Be2SnSiAs4 in I-4, #82
functional: r²SCAN
atomic volume: 20.6 Å3/atom

ScPdGaAl4 in P4/mmm, #123
functional: PET-MAD-S 1.6 (machine-learned potential)
atomic volume: 17.0 Å3/atom

Ca2SeTe in P4/mmm
functional: rSCAN
atomic volume: 29.5 Å3/atom

Zr3AlC in Pm-3m, #221
functional: PET-OMat-S (machine-learned potential)
atomic volume: 18.5 Å3/atom